Simulation summary

- Na2Mo6Se3S3 (P31m): r2SCAN+rVV10 cell volume (14 atoms) 289.4 Å³, volume per atom 20.67 Å³
- tetragonal CdGeN$_2$ (I-42d): PET-OMat-S (machine-learned potential) cell volume 216.4 Å³, number of atoms in the cell 16
- B20 MnSi (P2$_1$3): MS2 unit cell volume (8 atoms) 90.64 Å³
- tetragonal Ta$_2$Mn$_3$Al (P4/mmm): r2SCAN volume of the unit cell (Z = 1) 88.32 Å³, volume per atom 14.72 Å³
- tetragonal PtAg$_4$ (I4/m): r2SCAN+D3(BJ) conventional cell volume (10 atoms) 164.1 Å³
- rhombohedral TiBi$_2$AlO$_6$ (R3): MACE-MPA-0 (machine-learned potential) unit cell volume (hexagonal axes, 30 atoms) 361.8 Å³, volume per atom 12.06 Å³
- orthorhombic In$_2$GaP$_2$Sb (Imm2): LDA unit-cell volume 308.1 Å³, number of formula units Z 2
- Pt2Ni3Si4 (P3m1): PET-OMat-S (machine-learned potential) cell volume V (9 atoms) 128.0 Å³
- tetragonal Cs$_2$Tl$_2$Pb (I4/m): PBE unit-cell volume 1047 Å³, number of formula units Z 4
- β-Sn (I4$_1$/amd): PBEsol conventional cell volume 107.5 Å³, number of atoms in the cell 4, volume per atom 26.87 Å³
- orthorhombic Cu$_2$GeTe$_3$ (Imm2): PBEsol unit cell volume 314.0 Å³, number of formula units Z 2
- orthorhombic La$_3$As$_2$Se (Immm): r2SCAN+rVV10 unit cell volume (12 atoms) 347.5 Å³
- trigonal ordered Si$_{0.5}$Ge$_{0.5}$ (P3m1): PET-OMat-S (machine-learned potential) cell volume V (8 atoms) 175.6 Å³, volume per atom 21.95 Å³
- trigonal In$_3$GaP$_2$As$_2$ (P3m1): PET-MAD-S 1.6 (machine-learned potential) cell volume 205.5 Å³, number of formula units Z 1
- monoclinic HfZrSnS$_6$ (Cm): vdW-DF3-opt1 cell volume (Z = 2) 403.7 Å³
- zinc-blende BeTe: BEEF-vdW unit cell volume (8 atoms) 184.0 Å³
- Sr2ScO3Cl (P4/nmm): r2SCAN cell volume V 235.1 Å³, number of atoms in the cell 14
- trigonal CaScCu$_2$Ge$_2$ (P-3m1): PBEsol cell volume V 106.3 Å³, number of atoms in the cell 6
- cubic HfOS (P2$_1$3): r2SCANh cell volume 182.8 Å³, number of atoms in the cell 12, volume per atom 15.23 Å³
- tetragonal C$_7$Si (P-4m2): SevenNet-0 (machine-learned potential) cell volume V (Z = 1) 51.67 Å³
- tetragonal ordered In$_{0.5}$Ga$_{0.5}$Se (I4/mcm): PET-OMAD-S (machine-learned potential) volume of the unit cell 393.5 Å³, number of atoms in the cell 16
- La2FeAlO6 (Fm-3m): PET-OMat-S (machine-learned potential) (remark: not the ground state) cell volume V (Z = 4) 448.9 Å³, volume per atom 11.22 Å³
- trigonal ZrSiCSn (P3m1): LDA volume of the conventional unit cell 209.0 Å³, number of formula units Z 3
- baddeleyite-type HfO$_2$: MACE-MPA-0 (machine-learned potential) unit-cell volume 141.0 Å³, number of atoms in the cell 12